First-principles data

Calculations on Ca4Zn2N [I41/amd] with G₀W₀@r²SCAN yield an excited-electron lifetime at 2 eV from one-shot GW of 5.0 fs, an inelastic mean free path of electrons at 2 eV from one-shot GW of 1.0 nm, an inelastic mean free path of electrons at 5 eV from one-shot GW of 0.2 nm, a G0W0 quasiparticle lifetime of holes 2 eV below the Fermi level of 5.9 fs and a G0W0 hole inelastic mean free path at 2 eV of 1.5 nm.
Calculations on ScZrCoIr [F-43m] with DFT (r2SCAN) yield a mean atomic volume of 16.8 Å^3/atom.
Calculations on MgAg2GeTe4 [I-42m, No. 121] (absolute temperature 300 K) with r²SCAN+rVV10 yield a phonon frequency at 50% of cumulative κ_lat (grain size 100 nm) of 37 cm⁻¹ and a phonon frequency at 90% of cumulative κ_lat (grain size 100 nm) of 88 cm⁻¹.
Calculations on Ca2NiPt4Ge3 [P-4m2] with DFT (r2SCAN) yield an ε_1 at 633 nm of -8.8 and an absorptive part ε_2 of the complex permittivity for 633 nm light of 16.
Calculations on an InLiSi2O6(001) slab [C2/c, No. 15] (film thickness 10.1 Å) with DFT-PBEsol yield a surface ionisation energy of 6.07 eV.
Calculations on amorphous Si49Al34Mg17 oxide with r²SCAN+rVV10 (remark: a learned potential made the glass) yield a Cahill–Pohl κ_min at 300 K of 1.2 W m⁻¹ K⁻¹, a κ_min (Cahill-Pohl, high-T limit) of 1.5 W m⁻¹ K⁻¹, a longitudinal wave velocity of 6.70 km s⁻¹ and a transverse sound velocity v_t of 3.80 km s⁻¹.
With DFT (r2SCAN), we obtain for Rh3MnSr2As4 [P-4m2, No. 115] a magnetic moment of 0.00 μB per atom.
With r²SCAN+U, we obtain for MoSrSbO6 [P-31c, No. 163] an EFG tensor eigenvalue V_zz for O of 5.37 ×10²¹ V/m², an EFG asymmetry parameter η at the O site of 0.69, an O NQCC (absolute value) of 3.32 MHz and a max. NQR freq. (O) of 0.926 MHz.
In the lab, Ni3Al (Pm-3m) shows a saturation moment per atom of 0.0575 μB (L12). With DFT (r2SCAN), we obtain for γ′-trinickel aluminide [Pm-3m, No. 221] a magnetic moment of 0.23 μB per atom.
With DFT (r2SCAN), we obtain for Hf3GeN2 [P63/mmc, No. 194] (remark: without LO-TO splitting) a highest-frequency Γ mode without LO–TO splitting of 529 cm⁻¹.
Calculations on RuSc6Te2 [P-62m, No. 189] with DFT (r2SCAN) yield an average Sc 2p3/2 screening shift of -0.02 eV.
Calculations on C24H10F10Hg [P-1] with r²SCAN+rVV10 yield an E_f of -0.39 eV atom⁻¹.
Calculations on N-terminated diamond(110) with an YRh2 overlayer with r²SCAN with HSE06 band edges (remark: this method failed its lab check) yield a φ_Bn of 2.89 eV and a φ_Bp of 2.41 eV.
Calculations on HfInNaF6 [P312, No. 149] with PET-OMat-S (machine-learned potential) (remark: without LO-TO splitting) yield a highest-frequency Γ mode without LO–TO splitting of 561 cm⁻¹.
With hybrid DFT (HSE06), we obtain for AlHfSr2O6 [Fm-3m, No. 225] (remark: doubtful: it includes the strain energy of another functional's geometry) an E_f of -2.97 eV atom⁻¹.
Calculations on ScHfRuRh [P4mm] with DFT (r2SCAN) yield a mean atomic volume of 16.8 Å^3/atom.